CuDyEuS₃ (Pnma); r2SCAN; electrons per atom (filled shells, S 3p) 4.7; band centre from the valence band top (filled shells, S 3p) -4.29 eV
Zr₄O₅N₂ (P1); r2SCAN shifted to the HSE06 gap; refractive index at long wavelengths 2.35; electronic permittivity 5.51; refractive index at 589 nm 2.42; birefringence at long wavelengths 0.030; birefringence at 589 nm 0.035; Abbe number 25
Zr8Rh2CuAg (Pmma), 2 + 2 superlattice; PET-OMAD-S (machine-learned potential); energy of formation -0.33 eV per atom
Ba3Rh2Bi4 (I212121), no spin; r2SCAN; energy of formation -0.59 eV per atom